## Ag3Sn2Si3P6 [I-43m], electrons
HSE06 with spin–orbit coupling results
maximum S²σ/τ at 300 K: 10 ×10¹⁰ W/(m K² s)
maximum S²σ/τ at 600 K: 28 ×10¹⁰ W/(m K² s)
maximum S²σ/τ at 900 K: 45 ×10¹⁰ W/(m K² s)